{"compound": "Pb₂SSe", "space_group": "R3̄m, no. 166", "method": "PET-OMAD-S (machine-learned potential)", "unit cell volume (hexagonal axes) [Å³]": 324.6, "number of formula units Z": 3, "volume per atom [Å³]": 27.05}
{"compound": "ZnNiBi₂", "space_group": "P3̄m1, no. 164", "method": "MACE-MPA-0 (machine-learned potential)", "unit cell volume [Å³]": 89.80, "number of formula units Z": 1}
{"compound": "Ba₂BiNiO₆", "space_group": "Fm3̄m, no. 225", "method": "r²SCAN", "unit-cell volume (Z = 4) [Å³]": 544.8}
{"compound": "YRhWO₆", "space_group": "P2₁2₁2₁, no. 19", "method": "r²SCAN", "unit-cell volume (Z = 4) [Å³]": 420.5, "volume per atom [Å³]": 11.68}
{"compound": "Cu₂MgAsSe₄", "space_group": "I4̄2m, no. 121", "method": "r²SCAN", "volume of the unit cell (16 atoms) [Å³]": 375.4}
{"compound": "Pd₄Se₃O", "space_group": "I4̄2m, no. 121", "method": "MACE-MPA-0 (machine-learned potential)", "volume of the conventional unit cell [Å³]": 304.9, "number of formula units Z": 2, "volume per atom [Å³]": 19.06}
{"compound": "Co₂Ni₄B", "space_group": "I4/mmm, no. 139", "method": "r²SCAN", "volume of the unit cell (Z = 2) [Å³]": 136.5, "volume per atom [Å³]": 9.750}
{"compound": "KCrP", "space_group": "P4/nmm, no. 129", "method": "r²SCAN+rVV10", "cell volume V [Å³]": 169.9, "number of atoms in the cell": 6}
{"compound": "cobalt distannide", "space_group": "I4/mcm, no. 140", "method": "PBEsol", "cell volume (Z = 4) [Å³]": 212.8}
{"compound": "Mg₁₉OsS₂₀", "space_group": "Pmmm, no. 47", "method": "r²SCAN+rVV10", "unit cell volume [Å³]": 691.2, "number of atoms in the cell": 40}
{"compound": "CsH2P", "space_group": "Cm", "method": "PBEsol", "unit cell volume [Å³]": 166.2, "number of formula units Z": 2}
{"compound": "In₃W", "space_group": "Fm3̄m, no. 225", "method": "PW91", "unit cell volume [Å³]": 345.2, "number of formula units Z": 4, "volume per atom [Å³]": 21.57}